| crystal | space group | method | unit-cell volume (Z = 1) [Å³] |
|---|---|---|---|
| Pb₃Cl₄Br₂ | P3̄m1 | HSE | 274.2 |